Simulation summary

formula & space group & case & functional & result \\
\hline
Nb$_2$Si & I4/mcm, tetragonal & - & WC & density of states within about 0.2 eV of the Fermi level 0.688 states/eV per atom \\
MoP$_2$ & Cmc2$_1$, orthorhombic & +1.5% uniaxial strain along [100] & DFT-PBEsol & density of states within about 0.2 eV of the Fermi level 0.176 states/eV per atom; energy relative to the unstrained cell 2.709 meV/atom; uniaxial stress, positive in tension 4.014 GPa \\